At the HSE06+SOC level, holes in BaMgF4 (space group Cmcm, no. 63) (remark: The holes are so heavy that they may hop rather than move in bands, which the calculation assumes) shows a thermoelectric power at 600 K and a carrier density of 1e+18 cm⁻³ of 882 uV/K, a thermoelectric power at 600 K and a carrier density of 1e+19 cm⁻³ of 684 uV/K, a thermoelectric power at 600 K and a carrier density of 1e+20 cm⁻³ of 486 uV/K and a thermoelectric power at 600 K and a carrier density of 1e+21 cm⁻³ of 292 uV/K.

According to r2SCAN, the amorphous Ga0.9Ta0.1O1.6/Ge interface (remark: a learned potential made the glass; this method failed its lab check) has a dielectric layer mass density of 5.437 g/cm3 and a high-frequency dielectric constant of the insulator of 3.499.